B1 CdO was studied in revPBE, where its cell volume (Z = 4) equals 111.2 Å³.
Within DFT-r2SCAN, Sc4SiTe3 in P2/c is found to have a cell volume (Z = 2) of 391.2 Å³ and a volume per atom of 24.45 Å³.
Pb6Sn6S8TeSe3 in Cm was studied in DFT-PBEsol, where its cell volume (Z = 2) equals 1243 Å³.
Within MACE-MPA-0 (machine-learned potential), TaNbN in P3m1 is found to have a cell volume of 40.11 Å³ and a number of formula units Z of 1.
In4BNP4 in R3m was studied in DFT-PBEsol, where its cell volume (hexagonal axes, 30 atoms) equals 612.7 Å³ and its volume per atom equals 20.42 Å³.
CSi3 in P-4m2 was studied in Tersoff (force field), where its cell volume equals 57.35 Å³ and its number of atoms in the cell equals 4.
MnCoGe in P63/mmc was studied in DFT-r2SCAN (remark: doubtful), where its cell volume (Z = 2) equals 76.45 Å³.
CsYZnO3 in Cmcm was studied in DFT-r2SCAN, where its cell volume (24 atoms) equals 434.6 Å³.